Computed values

When LiErSe2 [R-3m] is calculated with GGA-PBE, the volume of the unit cell (hexagonal axes, Z = 3) is 277.0 Å³ and the volume per atom is 23.08 Å³.
We ran RPBE on ordered Hf0.5Zr0.5Se2 [P-4m2] and found that its volume of the unit cell (6 atoms) is 148.1 Å³.